{"formula": "Fe2CoPdN", "sg": "P4/mmm, tetragonal", "xc": "HSE06 hybrid DFT", "calculated energy gap [eV]": 0.00}
{"formula": "BiBrCl4", "sg": "C2/c, monoclinic", "xc": "HSE06 hybrid DFT", "calculated energy gap [eV]": 3.54}